Computed values

| Compound | Space group | Theory | Conventional cell volume [Å³] | Number of atoms in the cell |
|---|---|---|---|---|
| LaSc$_{3}$P$_{4}$ | Pm-3m | DFT-LDA | 159.7 | 8 |